First-principles data

Crystal; Symmetry; System; Method; Remark; Result; measured
tetragonal BNbPt7; P4/mcc, no. 124; -; r2SCAN+rVV10; -; volume 14.8 Å³/atom; -
hexagonal ordered PdTe1.5S0.5; P63/mmc, no. 194; -; r2SCAN+rVV10; -; net moment 0.00 μB/atom; -
LaY3V4O16; C222; -; r²SCAN; -; "bulk over shear modulus 2.77; longitudinal sound speed 6.71 km/s; transverse sound speed 3.31 km/s; mean sound speed 3.72 km/s; Debye temperature 462 K; minimum lattice thermal conductivity 1.3 W/(m K)"; -
TlErSe2; R-3m; -; HSE06; 4f levels left out; "calculated least direct gap 2.54 eV; calculated band gap with spin-orbit coupling 1.50 eV"; -
orthorhombic CdCl5InTl2; Immm, no. 71; -; r2SCAN+rVV10 shifted to the HSE06 gap; -; "onset of direct absorption at 1 per μm 4.20 eV; calculated onset above band gap 0.28 eV; onset of direct absorption at 10 per μm 4.55 eV; direct absorption at 589 nm 0.00 per μm; efficiency of an ideal solar cell 0.5 μm thick by direct absorption 0.0 %"; -
iridium (Ir); -; +1.5% biaxial strain in the (110) plane; HSE06; -; "density of states within about 0.2 eV of the Fermi level 0.680 states/eV per atom; mean Fermi velocity 10.08 10⁵ m/s"; -
KBaSeCl; P4/mmm; -; PBEsol; -; "lowest optical phonon at the zone centre (negative if imaginary) 58.50 cm⁻¹; mean electronic relative permittivity 3.889; mean lattice thermal conductivity at 300 K 3.321 W/(m K); lattice thermal conductivity across the c axis at 300 K 3.619 W/(m K); mean lattice thermal conductivity at 300 K with a single isotope of each element 3.357 W/(m K); long-wavelength refractive index (mean over directions) 1.972"; -
triclinic C12H12BiI3N2; P-1, no. 2; -; r2SCAN shifted to the HSE06 gap + spin-orbit coupling; -; "refractive index at long wavelengths 2.03; electronic permittivity 4.11; refractive index at 589 nm 2.18; birefringence at long wavelengths 0.230; birefringence at 589 nm 0.339; Abbe number 6.6"; -
C15 YRh2(111) on a tetragonal Zr2Ni(110) substrate; -; -; r2SCAN+rVV10; -; "work of separation 4.61 J/m²; shortest distance across 2.51 Å; contact potential -0.23 eV"; -
monoclinic Ca2LiNpSe4; P2/m, no. 10; -; r2SCAN+rVV10; -; "nearest neighbours (Li–Se) 2.86 Å; nearest neighbours (Np–Se) 2.90 Å; nearest neighbours (Ca–Se) 2.92 Å"; -
rhombohedral Br2ITl; R-3m, no. 166; -; r2SCAN+rVV10; -; energy of formation -0.43 eV/atom; -
Ga2TaSbO8; Cmmm; -; HSE06; -; calculated smallest direct gap 3.537 eV; -
diamond cubic elemental tin; -; at 300 K; r²SCAN; -; "frequency below which heat is carried (50%) 28 cm-1; frequency below which heat is carried (90%) 68 cm-1"; -
AgSnSbSe3; P21/m; -; r2SCAN+rVV10 shifted to the HSE06 gap; -; "calculated onset above band gap 0.23 eV; onset of direct absorption at 10 per μm 1.53 eV; direct absorption at 589 nm 47 per μm; efficiency of an ideal solar cell 0.5 μm thick by direct absorption 24.1 %"; -
orthorhombic Ag2CdS4Si; Pmn21, no. 31; -; r²SCAN; -; "energy above hull 0.0 meV/atom; cohesive energy 3.49 eV/atom; density 4.52 g/cm³"; -
WGe2/diamond(100) Schottky junction; -; -; r²SCAN; -; interface energy 4.49 J/m²; -
chalcopyrite lithium indium ditelluride; -; -; r2SCAN+rVV10; -; "mean on site force constant (Li) 40 N/m; mean on site force constant (In) 118 N/m; mean on site force constant (Te) 94 N/m"; -
orthorhombic SrHfO3(010) on a cubic InP(100) substrate, fit 2; -; -; r2SCAN+rVV10; -; "work of separation 1.30 J/m²; shortest distance across 2.10 Å; interface dipole -0.337 eV"; -
orthorhombic Ba2BiInS5; Cmc21, no. 36; -; r2SCAN+rVV10; -; "energy above hull 0.0 meV/atom; cohesive energy 4.30 eV/atom; density 5.15 g/cm³; formation energy with spin-orbit coupling -1.479 eV/atom"; density 5.118 g/cm³ (single crystal, 293 K, X-ray density, single-crystal X-ray diffraction)
monoclinic Cl2I2Li3Na; C2, no. 5; -; HSE06; -; calculated smallest direct gap 5.247 eV; -
trigonal O3TlY; P-3c1, no. 165; -; HSE06; -; calculated least direct gap 2.42 eV; -
monoclinic Al2MgSSe3; Cm, no. 8; -; PET-OMat-S+D3(BJ) (machine-learned potential); -; volume 23.6 Å³/atom; -
monoclinic CsAlF4·2H2O; C2/c, no. 15; -; r²SCAN; -; "elastic constant (C44) 9.2 GPa; elastic constant (C55) 22.3 GPa; elastic constant (C66) 15.1 GPa; elastic constant (C15) 2.8 GPa; elastic constant (C25) 3.9 GPa; elastic constant (C35) 2.2 GPa"; -
AgPdBr4; C2/c; -; r2SCAN+rVV10; -; mean electron mass 2.50 m_e; -
amorphous Cu63N16Ti14Ni7; -; -; r²SCAN; "a learned potential made the glass; the alloy has partly unmixed; some cells are partly ordered; this method failed its lab check"; "total thermal conductivity (100 K) 2.47 W/(m K); total thermal conductivity (150 K) 3.54 W/(m K); total thermal conductivity (200 K) 4.54 W/(m K); total thermal conductivity (250 K) 5.51 W/(m K); total thermal conductivity (400 K) 8.34 W/(m K); total thermal conductivity (500 K) 10.2 W/(m K)"; -
monoclinic Al2Cs2P2S(010) slab; C2/m, no. 12; 4.0 Å film; PBEsol; -; surface energy 0.45 J/m2; -
monoclinic calcium dioxide (CaO2); C2/c, no. 15; conduction-band electrons; HSE06 + spin-orbit coupling; -; "Seebeck coefficient at 900 K (doping 1e+18 per cm³) -846 μV/K; Seebeck coefficient at 900 K (doping 1e+19 per cm³) -647 μV/K; Seebeck coefficient at 900 K (doping 1e+20 per cm³) -449 μV/K; Seebeck coefficient at 900 K (doping 1e+21 per cm³) -249 μV/K"; -
B2TeO6; P21/c; -; HSE06; -; calculated band gap 5.24 eV; -
orthorhombic Al3TaTi2; Cmmm, no. 65; -; PBEsol; -; energy of formation -0.36 eV/atom; -
SmGdO2Cl2; P4mm; -; HSE06; 4f levels left out; calculated least direct gap 6.21 eV; -
monoclinic FO3RbU; P21/m, no. 11; -; r²SCAN; -; "nearest neighbours (U–O) 1.84 Å; nearest neighbours (U–F) 2.44 Å; nearest neighbours (Rb–O) 2.84 Å"; -
rutile vanadium(IV) oxide; P42/mnm, no. 136; -; r²SCAN; -; "density of states within about 0.4 eV of the Fermi level 0.463 states/eV per atom; spin polarisation near the Fermi level 99.58 %; largest spin moment on one atom 0.959 μB"; -